r²SCAN+rVV10 gives orthorhombic Ag(O2)F (Cmcm, no. 63) a fluorine electric field gradient (V_zz) of 8.98 ×10²¹ V/m² and an asymmetry parameter η of the F EFG tensor of 0.07.

r²SCAN+U gives triclinic NaCeSn2Cl8 (P-1, no. 2) a sodium electric field gradient (V_zz) of 0.26 ×10²¹ V/m², an asymmetry parameter η of the Na EFG tensor of 0.99, a Na NQCC (absolute value) of 0.663 MHz, a highest zero-field quadrupole resonance frequency of the Na nuclei of 0.382 MHz, a tin electric field gradient (V_zz) of -10.8 ×10²¹ V/m² and an asymmetry parameter η of the Sn EFG tensor of 0.16.

r2SCAN gives rhombohedral Zr2FeNi3 (R-3m, no. 166) a nickel electric field gradient (V_zz) of -1.01 ×10²¹ V/m², an asymmetry parameter η of the Ni EFG tensor of 0.01, a Ni NQCC (absolute value) of 3.98 MHz and a highest zero-field quadrupole resonance frequency of the Ni nuclei of 1.99 MHz.

r²SCAN+rVV10 gives monoclinic TlBiI4 (C2/c, no. 15) a thallium electric field gradient (V_zz) of 4.18 ×10²¹ V/m², an asymmetry parameter η of the Tl EFG tensor of 0.59, a bismuth electric field gradient (V_zz) of 1.44 ×10²¹ V/m², an asymmetry parameter η of the Bi EFG tensor of 0.57, a Bi NQCC (absolute value) of 14.7 MHz and a highest zero-field quadrupole resonance frequency of the Bi nuclei of 2.38 MHz.